Computed values

CdZn2S2Te in P3m1 by r²SCAN => mean electron effective mass 0.16 electron masses
rhombohedral LiYTe2 in R-3m by LDA => mean electron effective mass 0.35 electron masses
tetragonal AlGaP2 in P-4m2 by mBJ (remark: doubtful) => mean electron effective mass 0.48 electron masses
zinc-blende BeS, +2.4% uniaxial strain along [111], other dimensions held by GGA-PBEsol => mean electron effective mass 0.36 electron masses
cuprite Cu2O, -0.5% biaxial strain in the (001) plane by GGA-PBEsol => mean electron effective mass 0.94 electron masses [expt.: unstrained Cu2O (Pn-3m): electron mass 0.99 m_e]
rhombohedral Ba3Pb5S8 in R3m by r2SCAN+rVV10 => mean electron effective mass 0.38 electron masses
PdIBr in Pmn21 by r²SCAN => mean electron effective mass 1.20 electron masses
rhombohedral CaBiO3 in R3 by r2SCAN+rVV10 => mean electron effective mass 0.70 electron masses